First-principles data

- Sr$_2$TiRuO$_6$ (I4/m): r²SCAN frequency of the lowest Γ-point optical mode (negative values denote imaginary frequencies) 23.10 cm⁻¹
- CrNb$_2$CN$_2$ (P$\bar{3}$m1): GGA-PBEsol magnetic moment per atom 0.40 μB per atom
- Y3FePt12 (P4/mmm): r²SCAN shortest Fe–Pt bond length 2.72 Å, smallest platinum–platinum separation d$_{min}$ 2.72 Å, shortest Y–Pt bond length 2.87 Å
- ordered Hf$_2$Se$_{0.5}$S$_{0.5}$ (P$\bar{6}$m2): r²SCAN C$_{11}$ 202 GPa, C$_{12}$ 84.3 GPa, C$_{13}$ 86.1 GPa, C$_{33}$ 280 GPa, C$_{44}$ 101 GPa
- Zr$_4$In$_2$N (I4$_1$/amd): SevenNet-l3i5 (machine-learned potential) volume per atom 19.6 Å^3/atom
- SrZn$_2$As$_2$ (P$\bar{3}$m1), $\mathrm{V_{Sr}}$, defect formation energy minimized over growth conditions: r²SCAN with HSE06 band edges formation energy (E$_F$ = E$_g$/2) 0.06 eV
- SrCu$_4$Al$_4$ (I4/m): r²SCAN interband contribution to ε$_2$ at 3 eV 14, interband contribution to ε$_2$ at 5 eV 5.3
- PuAl3 (R-3m): r²SCAN Pu 6d PDOS at E$_F$ (states/eV/Pu atom) 0.33, Pu 5f PDOS at E$_F$ (states/eV/Pu atom) 2.16, Al 3p PDOS at E$_F$ (states/eV/Al atom) 0.15